Computed values

## monoclinic La3Pd2Cu [P21/m]
DFT (r2SCAN) results
E_hull: 8 meV atom⁻¹
cohesive energy: 4.59 eV per atom
N(EF): 0.76 per eV per atom
bare Sommerfeld coefficient: 10.74 mJ/(mol K²)
ρ: 7.53 g cm⁻³